DFT results

DFT-HSE06 gives F1 O1 V1 in I4/m (temperature: 300) (remark: without scattering by spins, k-mesh untested) a highest principal lattice thermal conductivity at 300 K from the Peierls–Boltzmann equation with the HSE06 hybrid functional of 25.05 W m⁻¹ K⁻¹, a direction-averaged LTC in the isotopically pure limit at 300 K (phonon BTE at the HSE06 level) of 13.19 W m⁻¹ K⁻¹, a 300 K lattice thermal conductivity (LTC) along a from the Peierls–Boltzmann equation using HSE06 of 7.25 W m⁻¹ K⁻¹, a BTE-calculated LTC along the b axis at 300 K using HSE06 of 7.25 W m⁻¹ K⁻¹ and a HSE06 lattice thermal conductivity κ_lat in the c direction at 300 K from the phonon Boltzmann equation of 25.05 W m⁻¹ K⁻¹.